- BaIrRh2In4 [No. 166]: PET-OMat-S (machine-learned potential) conventional cell volume (hexagonal axes) 554.6 Å³, number of atoms in the cell 24
- Na3Bi2O6 [No. 13]: r²SCAN conventional cell volume 642.0 Å³, number of atoms in the cell 44
- Li2CuP [F-43m]: HSE conventional cell volume (Z = 4) 192.2 Å³
- CdGa2O4 (cadmium gallium oxide) [No. 111]: WC conventional cell volume 100.9 Å³, number of formula units Z 1
- Bi4Se3 [No. 12]: HSE conventional cell volume 456.4 Å³, number of atoms in the cell 14
- ZnHgSSe [R3m]: PET-OMat-S (machine-learned potential) conventional cell volume (hexagonal axes) 302.7 Å³, number of atoms in the cell 12
- BaSrW2O8 [No. 119]: LDA+U conventional cell volume 411.7 Å³, number of atoms in the cell 24
- K3CeF6 [No. 225]: r²SCAN+U conventional cell volume 864.8 Å³, number of atoms in the cell 40, volume per atom 21.62 Å³
- Zr2NbVW2 [No. 12]: BEEF-vdW conventional cell volume (Z = 2) 222.9 Å³
- ZnBeTe2 [I-42d]: HSEsol conventional cell volume (16 atoms) 395.8 Å³
- V4CrMo [Cmmm]: PET-OMat-S (machine-learned potential) conventional cell volume (12 atoms) 161.7 Å³
- ZrCrN2 [No. 187]: r²SCAN+rVV10 conventional cell volume 42.67 Å³, number of atoms in the cell 4, volume per atom 10.67 Å³